Simulation summary

Na3AcPu2S6 [C2/m] | r²SCAN | mean Bader charge (Na): 0.87 e | mean Bader charge (Ac): 2.04 e | mean Bader charge (Pu): 1.83 e | mean Bader charge (S): -1.38 e